First-principles data

| Crystal | Space group | Case | measured | Method | Remark | Result |
|---|---|---|---|---|---|---|
| ZnO (zinc(II) oxide) | - | +3% shear, axes [1-100] and [11-20] | unstrained ZnO (P63mc): band gap 3.3 eV (298 K) | DD-r²SCANH | - | calculated electronic band gap 3.23 eV |
| rhombohedral SSeSr<sub>2</sub> | R3m, #160 | - | - | r²SCAN+rVV10 | - | effective mass of conduction electrons within the a–b plane 0.51 m_0; effective electron mass in the c direction 0.81 m_0 |
| trigonal Ge<sub>4</sub>O<sub>9</sub>Sr | P321, #150 | - | - | r²SCAN | - | gravimetric heat capacity (T = 300 K) 0.481 J/(g K) |
| wurtzite beryllium telluride | - | F<sub>Te</sub> center | - | HSE06 | further charges may be stable | trap level E<sub>t</sub> − E<sub>v</sub> (+1/−1) 1.86 eV; trap depth E<sub>c</sub> − E<sub>t</sub> (+1/−1) 1.06 eV |